{"formula": "monoclinic K2CuAuCl6", "sg": "P21/c", "xc": "HSEsol", "cell volume V (20 atoms) [Å³]": 529.0}
{"formula": "La4Rh3", "sg": "I-43d", "xc": "r²SCAN", "unit cell volume (28 atoms) [Å³]": 726.3}